When Al<sub>2</sub>WV<sub>6</sub> (P-31m) is calculated with r²SCAN (remark: metallic, and in good metals electrons carry most of the heat), the average acoustic velocity is 3.18 km s⁻¹, the Debye temperature is 392 K and the minimum phonon thermal conductivity is 1.1 W/(m·K).